Crystal, Symmetry, Functional, Result
Ca12Ba17, I-43m, DFT (r2SCAN), μ0M 0.011 T; spin polarization at the Fermi level 7 %
Co3Ti2Mg, P4/mmm, DFT (r2SCAN), μ0M 0.21 T; spin polarization at the Fermi level 40 %
Pu3CeK4O12, P-1, DFT (r2SCAN), μ0M 0.074 T
MoTl3F6, R-3m, r²SCAN+U, μ0M 0.19 T
Y3Ni8Pt, R3m, DFT (r2SCAN), μ0M 0.11 T; spin polarization at the Fermi level -36 %
O2PbF5, P-1, r²SCAN+rVV10, μ0M 0.097 T
CuSc2(P2O7)2, P21/c, DFT (r2SCAN), μ0M 0.040 T
NbCaO3, R-3c, DFT (r2SCAN), μ0M 0.032 T; spin polarization at the Fermi level 9 %
Pt5Co4Fe, Pmmm, DFT (r2SCAN), μ0M 1.16 T; spin polarization at the Fermi level -55 %
PuKRbBr6, Cc, r²SCAN+U, μ0M 0.14 T
RhYCa, I4mm, r²SCAN+rVV10, μ0M 0.014 T; spin polarization at the Fermi level -27 %
Ta4Cr2C3As3, C2/c, DFT (r2SCAN), μ0M 0.33 T; spin polarization at the Fermi level 39 %
RuLiRbF6, P312, DFT (r2SCAN), μ0M 0.16 T
Ag6Cu6Sb4SeS12, I-43m, DFT (r2SCAN), μ0M 0.038 T; spin polarization at the Fermi level -80 %
MnY3Li4Se8, R-3m, DFT (r2SCAN), μ0M 0.13 T; spin polarization at the Fermi level 100 %
Pt4Y3Ba8O18, Pm-3m, DFT (r2SCAN), μ0M 0.020 T; spin polarization at the Fermi level -96 %
ZnCu2CoSc4, R-3m, DFT (r2SCAN), μ0M 0.034 T; spin polarization at the Fermi level -17 %
AlZn2MgBa, I-4m2, DFT (r2SCAN), μ0M 0.045 T; spin polarization at the Fermi level 10 %
Ga4Mg4Ba3, Immm, DFT (r2SCAN), μ0M 0.015 T; spin polarization at the Fermi level 26 %
RuMnHf2, Fm-3m, DFT (r2SCAN), μ0M 0.20 T; spin polarization at the Fermi level -34 %
Cu2Fe3SnP6O24, P1, r²SCAN+U, μ0M 0.12 T; spin polarization at the Fermi level -9 %
CrCu2Cs2S4, P4_2/mcm, DFT (r2SCAN), μ0M 0.11 T
MoSn2KF8, P-1, r²SCAN+U, μ0M 0.18 T
V3TiS8, P6_3mc, DFT (r2SCAN), μ0M 0.16 T; spin polarization at the Fermi level 91 %
Ca3SbO6, C2/m, DFT (r2SCAN), μ0M 0.085 T; spin polarization at the Fermi level -97 %
YbS2Cl2, P-1, r²SCAN+rVV10, μ0M 0.032 T; spin polarization at the Fermi level -88 %
C12H8Br2CoN4, Pnnm, r²SCAN+rVV10, μ0M 0.10 T
Ir2Ni15Y2, R-3m, DFT (r2SCAN), μ0M 0.46 T; spin polarization at the Fermi level -57 %
AmRbS2, R-3m, r²SCAN+rVV10, μ0M 0.62 T; spin polarization at the Fermi level 100 %
CuCsI2Cl6, P-1, r²SCAN+rVV10, μ0M 0.00 T; spin polarization at the Fermi level 69 %
BeCeCsSe4, P2_1/m, r²SCAN+rVV10, μ0M 0.010 T; spin polarization at the Fermi level 76 %
MnPd2Si, Cmcm, DFT (r2SCAN), μ0M 0.86 T; spin polarization at the Fermi level 4 %